Calculated properties

AuBaO2 (C2/m) was studied in r²SCAN with spin–orbit coupling, where its valence spin splitting equals 0.00 meV, its valence spin splitting coefficient α equals 0.00 eV Å, its conduction spin splitting equals 0.00 meV and its conduction spin splitting coefficient α equals 0.00 eV Å.
InBi2O4Cl (P4/mmm) was studied in r²SCAN with spin–orbit coupling, where its valence spin splitting equals 0.00 meV, its valence spin splitting coefficient α equals 0.00 eV Å, its conduction spin splitting equals 0.00 meV and its conduction spin splitting coefficient α equals 0.00 eV Å.
Within r²SCAN with spin–orbit coupling, Ti3MgLa2Ca2O12 (P21/c) is found to have a valence spin splitting of 0.00 meV, a valence spin splitting coefficient α of 0.00 eV Å, a conduction spin splitting of 0.00 meV and a conduction spin splitting coefficient α of 0.00 eV Å.
Within r²SCAN with spin–orbit coupling, C8H4Br6 (P21/c) is found to have a valence spin splitting of 0.00 meV, a valence spin splitting coefficient α of 0.00 eV Å, a conduction spin splitting of 0.00 meV and a conduction spin splitting coefficient α of 0.00 eV Å.
LaNaRbBr5 (C2/c) was studied in r²SCAN with spin–orbit coupling, where its valence spin splitting equals 0.00 meV, its valence spin splitting coefficient α equals 0.00 eV Å, its conduction spin splitting equals 0.00 meV and its conduction spin splitting coefficient α equals 0.00 eV Å.
C14H10FNOS (P-1) was studied in r²SCAN with spin–orbit coupling, where its valence spin splitting equals 0.00 meV, its valence spin splitting coefficient α equals 0.00 eV Å, its conduction spin splitting equals 0.00 meV and its conduction spin splitting coefficient α equals 0.00 eV Å.
Ca10Al3Ti4Ta3Si10O50 (P-1) was studied in r²SCAN with spin–orbit coupling, where its valence spin splitting equals 0.00 meV, its valence spin splitting coefficient α equals 0.00 eV Å, its conduction spin splitting equals 0.00 meV and its conduction spin splitting coefficient α equals 0.00 eV Å.
NiSrN3 (C2/m) was studied in r²SCAN with spin–orbit coupling, where its valence spin splitting equals 0.00 meV, its valence spin splitting coefficient α equals 0.00 eV Å, its conduction spin splitting equals 0.00 meV and its conduction spin splitting coefficient α equals 0.00 eV Å.
PdKRbSe2 (Imm2) was studied in r²SCAN with spin–orbit coupling, where its valence spin splitting equals 9 meV and its conduction spin splitting equals 3 meV.
Within r²SCAN with spin–orbit coupling, C14H19NO5S (P21) is found to have a valence spin splitting of 0.00 meV and a conduction spin splitting of 0.00 meV.
Within r²SCAN with spin–orbit coupling, TlNa5F8 (I-4) is found to have a valence spin splitting of 0.00 meV and a conduction spin splitting of 0.00 meV.
Within r²SCAN with spin–orbit coupling, Zr2AgLi3S6 (C2/m) is found to have a valence spin splitting of 0.00 meV, a valence spin splitting coefficient α of 0.00 eV Å, a conduction spin splitting of 0.00 meV and a conduction spin splitting coefficient α of 0.00 eV Å.
Within r²SCAN with spin–orbit coupling, BaSeO4 (barium selenate) (P21/c) is found to have a valence spin splitting of 0.00 meV, a valence spin splitting coefficient α of 0.00 eV Å, a conduction spin splitting of 0.00 meV and a conduction spin splitting coefficient α of 0.00 eV Å.
ScCdLiCl6 (P-31c) was studied in r²SCAN with spin–orbit coupling, where its valence spin splitting equals 0.00 meV, its valence spin splitting coefficient α equals 0.00 eV Å, its conduction spin splitting equals 0.00 meV and its conduction spin splitting coefficient α equals 0.00 eV Å.
Within r²SCAN with spin–orbit coupling, K4RbBr5 (I4/mmm) is found to have a valence spin splitting of 0.00 meV, a valence spin splitting coefficient α of 0.00 eV Å, a conduction spin splitting of 0.00 meV and a conduction spin splitting coefficient α of 0.00 eV Å.
AlLiRb2Br6 (P-3m1) was studied in r²SCAN with spin–orbit coupling, where its valence spin splitting equals 0.00 meV, its valence spin splitting coefficient α equals 0.00 eV Å, its conduction spin splitting equals 0.00 meV and its conduction spin splitting coefficient α equals 0.00 eV Å.